DFT results

Calculations on Zn2Ni9O13 (C2/m) with r²SCAN+U yield a transport spin polarisation of 50 %.
Calculations on Ce3CaRb3S8 (R-3m) with r²SCAN+rVV10 yield a transport spin polarisation of 100 %.
Calculations on U2NaCs3Se6 (C2/m) with r²SCAN+rVV10 yield a transport spin polarisation of 100 %.
With r²SCAN, we obtain for Ce6Ru2Pb (C2/m) a transport spin polarisation of -9 %.